According to PBEsol, quasi-harmonic to first order, at constant pressure, with the electrons' part, if any, AuCu3-type YTl3 in Pm-3m has a Cp at 300 K (PBEsol) of 103.6 J/(mol K).
According to self-consistent phonons (a learned potential corrected by PBEsol, on DFT's structure as the potential relaxed it when warm), lithium aluminum disulfide (LiAlS₂) in P2₁2₁2₁ (temperature: 300) has a vibrational entropy at 300 K by SCPH in a potential corrected to PBEsol of 96.4 J/(mol K) and a lowest dynamically stable temperature from SCPH with a PBEsol-corrected potential of 0.0 K.
According to PBEsol, ullmannite-type PdSbS in P213 has a lowest zone-center optical phonon frequency (negative if imaginary) of 75.05 cm-1, a mean linear thermal expansivity at 300 K of 8.745 ppm/°C, a Grüneisen γ(300 K) of 1.381, a heat capacity Cp at 300 K of 71.79 J/(mol K) and a standard entropy at 298.15 K of 101.28 J/(mol K).
At the PBEsol level, tetragonal PdO in P42/mmc shows a lowest zone-center optical phonon frequency (negative if imaginary) of 155.1 cm-1, a mean linear thermal expansivity at 300 K of 5.327 ppm/°C, an α⊥c(300 K) of 4.927 ppm/°C, an αc at 300 K of 6.126 ppm/°C, a Grüneisen γ(300 K) of 1.067 and a heat capacity Cp at 300 K of 38.60 J/(mol K). In the lab, PdO (P42/mmc) shows a linear thermal expansion coefficient of 7.7 10⁻⁶/K (tetragonal, along c, 293 to 1023 K) and a heat capacity of 7.53 cal/(mol K) (298 K).